According to r²SCAN, K2PdH2F8 (P21/c) has a F 2p orbital occupancy per atom of 5.6 and a fluorine 2p band centre (filled states only, valence band top at zero) of -2.74 eV.
According to r2SCAN+rVV10 with HSE06 band edges, ScN (100) (Fm-3m) on AlInP2 (112) (P-4m2) [zincblende (110)] has a valence band offset of ScN with respect to AlInP2 of -0.16 eV and a conduction band offset of ScN with respect to AlInP2 of -1.43 eV.
At the rVV10 level, Sn2MnSe3S3 (Cm) shows a formation energy per atom of -0.42 eV/atom.
At the MACE-MPA-0 (machine-learned potential) level, Ba2AlSbO6 (Fm-3m) shows an incompressibility of 144 GPa.
According to WC, KRb2Ag3Sb2 (R-3m) (remark: doubtful: it includes the strain energy of another functional's geometry) has a formation energy per atom of -0.29 eV/atom.
According to r2SCAN with HSE06 band edges, a Ba vacancy in BaPdTeO6 (P312) (in equilibrium with the phases into which the crystal would decompose) has a ΔHf (EF = E_VBM + Eg/2) of 3.58 eV.
At the r²SCAN level, a (20-1)-oriented surface of CuInTeS (Cc) shows a surface energy of 0.40 J/m2.
According to r²SCAN, BeZn3Te4 (I-42m) (+2% biaxial strain in the (001) plane) has an εzz (z normal to the (001) plane) of -2.065 %.
According to r²SCAN, ordered Co2FeAl0.5Ga0.5 (P4/mmm) (1 + 1 superlattice) has a formation energy per atom of -0.34 eV/atom.
According to PBEsol, B4 ZnO (+0.8% biaxial strain in the (10-10) plane) has a calculated Eg of 0.68 eV. As measured, unstrained ZnO (wurtzite, P63mc) has a band gap of 3.44 eV (low temperature).
At the r²SCAN level, HfNi4B4 (P42/nmc) shows a DOS at EF with SOC of 0.45 per eV per atom and a binding energy per atom relative to free atoms (SOC included) of 5.87 eV/atom.
According to r²SCAN, Sc3PdAl3Si2 (P31m) has a density of electronic states g(E) within roughly 0.4 eV on either side of the Fermi level of 0.401 states/eV per atom.
According to HSE06, Ra3La(CN2)2F5 (Cm) has an average volume per atom of 17.7 A^3/atom.
According to r²SCAN, Cu3Al (R-3m) has a D_calc of 7.40 g/cm³.
At the perturbation theory (r2SCAN) level, Sb2TeS2 (R-3m) shows an electronic dielectric constant supplied to AMSET of 20.6.
According to r²SCAN, NiAuZn (P21/m) has an average QTAIM charge of Ni of 0.06 e, an average QTAIM charge of Au of -0.56 e and an average QTAIM charge of Zn of 0.51 e.